Computed values

HSE06 + SOC gives valence-band holes in trigonal Pd3P2Se6S2 (space group P-3m1) a Seebeck coefficient at 300 K (doping 1e+18 per cm³) of 668 μV/K, a Seebeck coefficient at 300 K (doping 1e+19 per cm³) of 470 μV/K, a Seebeck coefficient at 300 K (doping 1e+20 per cm³) of 280 μV/K and a Seebeck coefficient at 300 K (doping 1e+21 per cm³) of 108 μV/K.

PET-OMat-S (machine-learned potential) predicts that monoclinic Fe4CoNiB4 (iron cobalt nickel boride) (space group C2/m) (remark: doubtful: the cell and its end members may not have kept one structure) has an energy of mixing from Fe2NiB2 and Fe2CoB2 in the Cmmm structure of -1.215 meV/atom.

PBEsol+DMFT gives TiMn2In (space group P4/mmm) a largest lasting moment of a d shell in the paramagnet of 1.824 μB, a largest instantaneous moment of a d shell of 2.588 μB and a mass enhancement of the quasiparticles of 3.854.

r2SCAN gives trigonal LiMgAlH6 (lithium magnesium aluminum hydride) (space group P321) a distance to the next valence band of 0.00 eV.